DFT results

r²SCAN run on WKTeO6 (space group P-31c, trigonal) finished: net magnetic moment = 0.00 μB/atom
r²SCAN+rVV10 run on Sn2SbAsTe2 (space group P3m1) finished: net magnetic moment = 0.00 μB/atom
r²SCAN run on B5PS (space group P63mc) finished: net magnetic moment = 0.00 μB/atom
r²SCAN run on Sr6TiIr2O12 (space group C2/m) finished: net magnetic moment = 0.10 μB/atom